First-principles data

Formula	Space group	Theory	d<sub>avg</sub> (S site to first-shell neighbours) [Å]
Ag<sub>2</sub>P<sub>2</sub>S<sub>7</sub>	C2/m	r2SCAN	2.049